Calculated properties

Task: estimate the r2SCAN result for K₃Li₂Ba₃Al₄O₂(BO₃)₆F (P6̄2c, #190).
Answer: Bader volume averaged over K sites 20.8 Å^3, Bader volume averaged over Li sites 2.9 Å^3, Bader volume averaged over Ba sites 24.7 Å^3, Bader volume averaged over Al sites 3.5 Å^3, Bader volume averaged over B sites 1.7 Å^3 and Bader volume averaged over O sites 18.0 Å^3